Calculations on CaZn₅ [P6/mmm, hexagonal] with r2SCAN, harmonic, at constant volume yield a r²SCAN-calculated harmonic lattice heat capacity Cv at 298 K of 143.4 J/(mol K). Calculations on HgIn₂GeAs₄ [I-42m, tetragonal] with r2SCAN+rVV10, harmonic, at constant volume yield a r²SCAN-calculated harmonic lattice heat capacity Cv at 298 K of 188.8 J/(mol K). Calculations on NaLiSrMgF6 [P21] with r2SCAN, harmonic, at constant volume yield a r²SCAN-calculated harmonic lattice heat capacity Cv at 298 K of 214 J/(mol K). Calculations on OsSi2P4 [Pc] with r2SCAN, harmonic, at constant volume yield a r²SCAN-calculated harmonic lattice heat capacity Cv at 298 K of 139.3 J/(mol K). With r2SCAN, harmonic, at constant volume, we obtain for Mg₃ZnSe₄ [P-43m, cubic] a r²SCAN-calculated harmonic lattice heat capacity Cv at 298 K of 184.8 J/(mol K). With r2SCAN, harmonic, at constant volume, we obtain for Fe₂CoB₂ [P4/mbm, tetragonal] a r²SCAN-calculated harmonic lattice heat capacity Cv at 298 K of 96.0 J/(mol K). Calculations on AlB₁₂C₆N₁₀ [Amm2, orthorhombic] with r2SCAN+rVV10, harmonic, at constant volume yield a r²SCAN-calculated harmonic lattice heat capacity Cv at 298 K of 290 J/(mol K). With r2SCAN, harmonic, at constant volume, we obtain for La2Zr2O7 [Fd-3m] a r²SCAN-calculated harmonic lattice heat capacity Cv at 298 K of 222 J/(mol K).